Computed values

r²SCAN run on rhombohedral indium niobium oxide (InNbO3) (R3m) finished: total magnetic moment = 0.00 μB per formula unit
r2SCAN+rVV10 run on orthorhombic Ag2HgSiS4 (Pmn21) finished: magnetic moment = 0.00 μB per formula unit
r²SCAN run on monoclinic barium scandium fluoride (BaSc2F8) (C2/m) finished: total spin moment per formula unit = 0.00 μB
r²SCAN run on K2CuTlF6 (Fm-3m) finished: magnetic moment = 0.41 μB/formula unit
r2SCAN+rVV10 run on W2TeSe3 (P-3m1) finished: net magnetic moment = 0.00 μB per formula unit
LDA run on MoSn3Te8 (P3m1) (remark: doubtful; another spin order may be lower) finished: net magnetic moment = 1.73 μB per formula unit
r2SCAN+U run on rhombohedral nickel tin oxide (NiSnO3) (R3c) finished: magnetic moment per formula unit = 0.00 μB
HSE06 run on tetragonal intermetallic Ti2Co3Al (P4/mmm) (remark: doubtful; another spin order may be lower) finished: magnetic moment = 2.17 μB per formula unit